With SevenNet-0 (machine-learned potential), we obtain for Sc4N2SbTe (P-6m2) a unit cell volume (Z = 1) of 136.8 Å³. Calculations on MnCo2 (I4/mmm) with r2SCAN yield a cell volume V of 70.56 Å³ and a number of atoms in the cell of 6. Calculations on Sc2OsIr (Fm-3m) with r2SCAN yield a volume of the conventional unit cell (16 atoms) of 263.2 Å³ and a volume per atom of 16.45 Å³. With PBEsol, we obtain for PbHfO3 (Pnma) a volume of the conventional unit cell of 272.7 Å³ and a number of atoms in the cell of 20. Calculations on otavite (CdCO3) (R-3c) with PBE yield a unit cell volume (hexagonal axes) of 362.0 Å³ and a number of atoms in the cell of 30. With r2SCAN, we obtain for WMo4Si3 (I4/mcm) a volume of the conventional unit cell (32 atoms) of 457.8 Å³. With r2SCAN, we obtain for LuPtP (P-6m2) a unit cell volume (3 atoms) of 54.51 Å³ and a volume per atom of 18.17 Å³. Calculations on Tl6SeO12 (R-3) with r2SCAN yield a conventional cell volume (hexagonal axes) of 756.4 Å³, a number of atoms in the cell of 57 and a volume per atom of 13.27 Å³. Calculations on BaMnPb2 (I4/mmm) with PBEsol yield a unit cell volume of 498.3 Å³ and a number of formula units Z of 4. With PBEsol, we obtain for BaRh2P2 (I4/mmm) a cell volume V (10 atoms) of 191.6 Å³. Calculations on CrNbRuSe6 (Cm) with r2SCAN+rVV10 yield a cell volume (Z = 8) of 1508 Å³. With MACE-MPA-0 (machine-learned potential), we obtain for La3Co2O7 (I4/mmm) a unit cell volume of 309.0 Å³ and a number of formula units Z of 2. Calculations on infinite-layer CaFeO2 (P4/mmm) with CHGNet 0.3.0 (machine-learned potential) yield a conventional cell volume (4 atoms) of 51.53 Å³. Calculations on In6N5Sb (Cm) with r2SCAN yield a cell volume V of 435.2 Å³ and a number of atoms in the cell of 24. Calculations on In4N3P (Pm) with MS0 yield a conventional cell volume of 143.6 Å³, a number of formula units Z of 1 and a volume per atom of 17.95 Å³. With MACE-MPA-0 (machine-learned potential), we obtain for Mg2ZrO4 (C2/m) a cell volume V (Z = 2) of 188.5 Å³. Calculations on Ba4Pd2Au (R-3m) with r2SCAN yield a volume of the unit cell (hexagonal axes, Z = 3) of 710.1 Å³ and a volume per atom of 33.82 Å³. Calculations on CsCa3Ir (P21/c) with r2SCAN yield a cell volume V (Z = 4) of 937.6 Å³. With PBEsol, we obtain for Nb6BiSb (Pm-3) a volume of the unit cell of 146.4 Å³ and a number of formula units Z of 1. With PET-OMat-S (machine-learned potential), we obtain for AgCu2Sn2 (P-6m2) a volume of the conventional unit cell of 100.9 Å³ and a number of atoms in the cell of 5. Calculations on Cu3Co2Pt4 (C2/m) with EAM (force field) yield a cell volume V (Z = 2) of 226.9 Å³. Calculations on K2TaNbO6 (Cm) with PET-OMAD-S (machine-learned potential) (remark: doubtful) yield a conventional cell volume of 254.6 Å³ and a number of formula units Z of 2. Calculations on VO2 (Pbca) with r2SCAN+U yield a unit cell volume of 246.2 Å³ and a number of formula units Z of 8. With r2SCAN, we obtain for Ag5Zn2 (P-1) a unit cell volume of 114.8 Å³ and a number of formula units Z of 1.